AcRePO (space group P4/nmm)
functional: r²SCAN
E_hull: 17 meV atom⁻¹
cohesive energy Ec: 6.24 eV atom⁻¹
Fermi-level density of states: 0.33 per eV per atom
band-structure Sommerfeld coefficient γ_band: 3.12 mJ/(mol K²)
density ρ: 10.14 g/cm³
heat of formation with spin-orbit effects included: -1.905 eV atom⁻¹

La3Zn2Sn (space group P-3m1)
functional: r²SCAN
E_hull: 70 meV atom⁻¹
cohesive energy Ec: 3.51 eV atom⁻¹
Fermi-level density of states: 0.86 per eV per atom
band-structure Sommerfeld coefficient γ_band: 12.18 mJ/(mol K²)
density ρ: 6.53 g/cm³
heat of formation with spin-orbit effects included: -0.508 eV atom⁻¹

Tl2Co3ScF12 (space group C2/m)
functional: r2SCAN+U
E_hull: 50 meV atom⁻¹
Fermi-level density of states: 0.47 per eV per atom
band-structure Sommerfeld coefficient γ_band: 20.2 mJ/(mol K²)
density ρ: 4.93 g/cm³
heat of formation with spin-orbit effects included: -2.623 eV atom⁻¹

Hf2Co3Al (space group P63/mmc)
functional: r²SCAN
E_hull: 141 meV atom⁻¹
cohesive energy Ec: 5.45 eV atom⁻¹
Fermi-level density of states: 0.83 per eV per atom
band-structure Sommerfeld coefficient γ_band: 11.70 mJ/(mol K²)
density ρ: 11.2 g/cm³
heat of formation with spin-orbit effects included: -0.372 eV atom⁻¹

Mn3GeN (space group I4/mcm)
functional: r²SCAN
E_hull: 9 meV atom⁻¹
cohesive energy Ec: 4.06 eV atom⁻¹
Fermi-level density of states: 0.39 per eV per atom
band-structure Sommerfeld coefficient γ_band: 4.60 mJ/(mol K²)
density ρ: 6.66 g/cm³

purple plague (AuAl2) (space group Fm-3m)
functional: r²SCAN
E_hull: 0.0 meV atom⁻¹
cohesive energy Ec: 4.02 eV atom⁻¹
Fermi-level density of states: 0.29 per eV per atom
band-structure Sommerfeld coefficient γ_band: 2.07 mJ/(mol K²)
density ρ: 7.68 g/cm³
heat of formation with spin-orbit effects included: -0.531 eV atom⁻¹
expt.: Sommerfeld coefficient = 3.03 mJ/(mol K²) (CaF2 type, low-temperature calorimetry), density = 7.5 g/cm³ (C1), formation enthalpy = -30.2 kcal/mol (298 K)

CaSn2Bi (space group P4/mmm)
functional: r2SCAN+rVV10
E_hull: 74 meV atom⁻¹
cohesive energy Ec: 3.32 eV atom⁻¹
Fermi-level density of states: 0.57 per eV per atom
band-structure Sommerfeld coefficient γ_band: 5.32 mJ/(mol K²)
density ρ: 7.29 g/cm³
heat of formation with spin-orbit effects included: -0.392 eV atom⁻¹

BaCuBi (space group P63/mmc)
functional: r2SCAN+rVV10
E_hull: 62 meV atom⁻¹
cohesive energy Ec: 3.64 eV atom⁻¹
Fermi-level density of states: 0.04 per eV per atom
band-structure Sommerfeld coefficient γ_band: 0.24 mJ/(mol K²)
density ρ: 7.50 g/cm³
heat of formation with spin-orbit effects included: -0.655 eV atom⁻¹

Ta4Ru5Ge (space group P4/mmm)
functional: r²SCAN
E_hull: 93 meV atom⁻¹
cohesive energy Ec: 7.06 eV atom⁻¹
Fermi-level density of states: 0.71 per eV per atom
band-structure Sommerfeld coefficient γ_band: 16.7 mJ/(mol K²)
density ρ: 14.13 g/cm³
heat of formation with spin-orbit effects included: -0.351 eV atom⁻¹

TiPt8 (space group I4/mmm)
functional: r²SCAN
E_hull: 0.0 meV atom⁻¹
cohesive energy Ec: 6.06 eV atom⁻¹
Fermi-level density of states: 0.97 per eV per atom
band-structure Sommerfeld coefficient γ_band: 20.61 mJ/(mol K²)
density ρ: 19.59 g/cm³
heat of formation with spin-orbit effects included: -0.469 eV atom⁻¹

La8Al (space group I4/mmm)
functional: r²SCAN
E_hull: 66 meV atom⁻¹
cohesive energy Ec: 3.94 eV atom⁻¹
Fermi-level density of states: 1.27 per eV per atom
band-structure Sommerfeld coefficient γ_band: 26.91 mJ/(mol K²)
density ρ: 6.16 g/cm³

Fr2LiYbI6 (space group Fm-3m)
functional: r2SCAN+rVV10
E_hull: 0.0 meV atom⁻¹
Fermi-level density of states: 0.66 per eV per atom
band-structure Sommerfeld coefficient γ_band: 15.6 mJ/(mol K²)
density ρ: 5.53 g/cm³
heat of formation with spin-orbit effects included: -1.562 eV atom⁻¹